Calculated properties

Compound, Symmetry, Theory, Result
CaNbSi2O7, C2, r2SCAN shifted to the HSE06 gap, "calculated offset of the absorption onset above the band gap 0.17 eV; energy at which direct absorption first reaches 10 per micrometre 2.33 eV; coefficient of direct absorption for 589 nm light 0.00 per μm; ideal solar cell efficiency η (thickness L = 0.5 μm, direct absorption) 8.1 %"
MoTeSe, P63mc, r2SCAN+rVV10 shifted to the HSE06 gap, "calculated offset of the absorption onset above the band gap 0.48 eV; energy at which direct absorption first reaches 10 per micrometre 1.77 eV; coefficient of direct absorption for 589 nm light 23 per μm; ideal solar cell efficiency η (thickness L = 0.5 μm, direct absorption) 18.9 %"
LiAg2IrF8, P2/m, r2SCAN+rVV10 shifted to the HSE06 gap, "calculated offset of the absorption onset above the band gap 0.04 eV; energy at which direct absorption first reaches 10 per micrometre 0.72 eV; coefficient of direct absorption for 589 nm light 1.7 per μm; ideal solar cell efficiency η (thickness L = 0.5 μm, direct absorption) 18.9 %"
C7H8BiBr3Te, P21/c, r2SCAN shifted to the HSE06 gap + SOC, "calculated offset of the absorption onset above the band gap 0.04 eV; energy at which direct absorption first reaches 10 per micrometre 2.76 eV; coefficient of direct absorption for 589 nm light 0.00 per μm; ideal solar cell efficiency η (thickness L = 0.5 μm, direct absorption) 8.4 %"
CsK2CrO4, I-42m, r2SCAN+U shifted to the HSE06 gap, "calculated offset of the absorption onset above the band gap 0.31 eV; energy at which direct absorption first reaches 10 per micrometre 4.96 eV; coefficient of direct absorption for 589 nm light 0.00 per μm; ideal solar cell efficiency η (thickness L = 0.5 μm, direct absorption) 1.9 %"
Co2V3W(PO4)6, P1, r2SCAN+U shifted to the HSE06 gap, "calculated offset of the absorption onset above the band gap 0.01 eV; energy at which direct absorption first reaches 10 per micrometre 4.42 eV; coefficient of direct absorption for 589 nm light 0.00 per μm; ideal solar cell efficiency η (thickness L = 0.5 μm, direct absorption) 12.5 %"
RbAs2Se4, P-1, r2SCAN+rVV10 shifted to the HSE06 gap, "calculated offset of the absorption onset above the band gap 0.35 eV; energy at which direct absorption first reaches 10 per micrometre 2.26 eV; coefficient of direct absorption for 589 nm light 0.00 per μm; ideal solar cell efficiency η (thickness L = 0.5 μm, direct absorption) 15.4 %"
KHgRuBr6, P312, r2SCAN+rVV10 shifted to the HSE06 gap, "calculated offset of the absorption onset above the band gap 0.12 eV; energy at which direct absorption first reaches 10 per micrometre 1.95 eV; coefficient of direct absorption for 589 nm light 2.8 per μm; ideal solar cell efficiency η (thickness L = 0.5 μm, direct absorption) 23.5 %"
BaP3, C2/m, r2SCAN shifted to the HSE06 gap, "calculated offset of the absorption onset above the band gap 0.67 eV; energy at which direct absorption first reaches 10 per micrometre 2.33 eV; coefficient of direct absorption for 589 nm light 5.0 per μm; ideal solar cell efficiency η (thickness L = 0.5 μm, direct absorption) 18.7 %"
Ca2CoReO6, P21/c, r2SCAN+U shifted to the HSE06 gap, "calculated offset of the absorption onset above the band gap 0.01 eV; energy at which direct absorption first reaches 10 per micrometre 1.27 eV; coefficient of direct absorption for 589 nm light 0.61 per μm; ideal solar cell efficiency η (thickness L = 0.5 μm, direct absorption) 25.9 %"
ZrTiS4, P-3m1, r2SCAN+rVV10 shifted to the HSE06 gap, "calculated offset of the absorption onset above the band gap 0.28 eV; energy at which direct absorption first reaches 10 per micrometre 1.85 eV; coefficient of direct absorption for 589 nm light 12 per μm; ideal solar cell efficiency η (thickness L = 0.5 μm, direct absorption) 25.0 %"
AgI2, P-1, r2SCAN+rVV10 shifted to the HSE06 gap, "calculated offset of the absorption onset above the band gap 0.07 eV; energy at which direct absorption first reaches 10 per micrometre 1.63 eV; ideal solar cell efficiency η (thickness L = 0.5 μm, direct absorption) 29.3 %"
YAlSe3, Pm, r2SCAN+rVV10 shifted to the HSE06 gap, "calculated offset of the absorption onset above the band gap 0.13 eV; energy at which direct absorption first reaches 10 per micrometre 3.58 eV; coefficient of direct absorption for 589 nm light 0.00 per μm; ideal solar cell efficiency η (thickness L = 0.5 μm, direct absorption) 10.9 %"
LiTlCdO3, P21/m, r2SCAN shifted to the HSE06 gap, "calculated offset of the absorption onset above the band gap 0.61 eV; energy at which direct absorption first reaches 10 per micrometre 2.90 eV; coefficient of direct absorption for 589 nm light 1.2 per μm; ideal solar cell efficiency η (thickness L = 0.5 μm, direct absorption) 18.2 %"
LaBiOTe2, P4/nmm, r2SCAN shifted to the HSE06 gap + SOC, "calculated offset of the absorption onset above the band gap 0.06 eV; energy at which direct absorption first reaches 10 per micrometre 0.64 eV; ideal solar cell efficiency η (thickness L = 0.5 μm, direct absorption) 9.3 %"
RbKTeSe4, Cm, r2SCAN+rVV10 shifted to the HSE06 gap, "calculated offset of the absorption onset above the band gap 0.15 eV; energy at which direct absorption first reaches 10 per micrometre 2.03 eV; coefficient of direct absorption for 589 nm light 12 per μm; ideal solar cell efficiency η (thickness L = 0.5 μm, direct absorption) 25.2 %"
Na3AcBi2S6, C2/m, r2SCAN shifted to the HSE06 gap + SOC, "calculated offset of the absorption onset above the band gap 0.13 eV; energy at which direct absorption first reaches 10 per micrometre 2.61 eV; coefficient of direct absorption for 589 nm light 0.00 per μm; ideal solar cell efficiency η (thickness L = 0.5 μm, direct absorption) 12.6 %"
Pb3EuI8, R-3m, r2SCAN+rVV10 shifted to the HSE06 gap, "calculated offset of the absorption onset above the band gap 0.57 eV; energy at which direct absorption first reaches 10 per micrometre 5.09 eV; coefficient of direct absorption for 589 nm light 0.00 per μm; ideal solar cell efficiency η (thickness L = 0.5 μm, direct absorption) 6.2 %"
PSe3Cl, P21, r2SCAN+rVV10 shifted to the HSE06 gap, "calculated offset of the absorption onset above the band gap 0.17 eV; energy at which direct absorption first reaches 10 per micrometre 3.01 eV; coefficient of direct absorption for 589 nm light 0.00 per μm; ideal solar cell efficiency η (thickness L = 0.5 μm, direct absorption) 8.1 %"
Mg2PoSe, I-42d, r2SCAN+rVV10 shifted to the HSE06 gap, "calculated offset of the absorption onset above the band gap 0.18 eV; energy at which direct absorption first reaches 10 per micrometre 3.68 eV; coefficient of direct absorption for 589 nm light 0.00 per μm; ideal solar cell efficiency η (thickness L = 0.5 μm, direct absorption) 12.6 %"
RbRhH4, P-1, r2SCAN shifted to the HSE06 gap, "calculated offset of the absorption onset above the band gap 0.09 eV; energy at which direct absorption first reaches 10 per micrometre 2.55 eV; coefficient of direct absorption for 589 nm light 0.00 per μm; ideal solar cell efficiency η (thickness L = 0.5 μm, direct absorption) 12.3 %"
Ba2ReH7, Fmm2, r2SCAN shifted to the HSE06 gap, "calculated offset of the absorption onset above the band gap 0.23 eV; energy at which direct absorption first reaches 10 per micrometre 3.07 eV; coefficient of direct absorption for 589 nm light 0.00 per μm; ideal solar cell efficiency η (thickness L = 0.5 μm, direct absorption) 8.9 %"
TlV5S8, Cm, r2SCAN shifted to the HSE06 gap, "calculated offset of the absorption onset above the band gap 0.09 eV; energy at which direct absorption first reaches 10 per micrometre 1.55 eV; coefficient of direct absorption for 589 nm light 26 per μm; ideal solar cell efficiency η (thickness L = 0.5 μm, direct absorption) 29.9 %"
Na2ScPuS4, P2/m, r2SCAN shifted to the HSE06 gap, "calculated offset of the absorption onset above the band gap 0.09 eV; energy at which direct absorption first reaches 10 per micrometre 2.90 eV; coefficient of direct absorption for 589 nm light 0.00 per μm; ideal solar cell efficiency η (thickness L = 0.5 μm, direct absorption) 15.8 %"